* Sb3As (#166): r2SCAN+rVV10 absorption cross section per unit volume of a small sphere in water from 400 to 700 nm 2.5 μm²/μm³, absorption cross section per unit volume of a small sphere in water from 700 to 1350 nm 0.66 μm²/μm³